First-principles data

A (11-20) slab of Cd3 Mg3 Rh2 (R3m, #160) was studied in r2SCAN, where its work function φ equals 4.19 eV.
Within r2SCAN, a (107) slab of Hf2 Rh1 Ta2 (I4/mmm, #139) is found to have a work function φ of 4.23 eV.
Within HSE03, a (11-20) slab of Ir1 Sr1 Zn2 (R-3m, #166) (8.6 Å thick film) is found to have a work function φ of 3.64 eV.
A (001) slab of Al1 Cr2 (I4/mmm, #139) (outermost layer Al, subsurface Cr) was studied in r2SCAN, where its work function φ equals 3.06 eV.
Within PBEsol, a (10-10) slab of Al1 Cu1 Zr1 (P-62m, #189) (5.7 Å thick film) is found to have a work function φ of 3.62 eV.
Within HSE06, a (10-10) slab of Al4 Mg1 Sr1 (P6/mmm, #191) (12.0 Å thick film) is found to have a work function φ of 4.15 eV.
A (001) slab of Co2 Er1 Si2 (I4/mmm, #139) (spin polarisation off) was studied in r2SCAN, where its work function φ equals 2.86 eV.
Within r2SCAN, a (116) slab of As6 Cu4 Pd2 Sr3 (I-4m2, #119) is found to have a work function φ of 3.81 eV.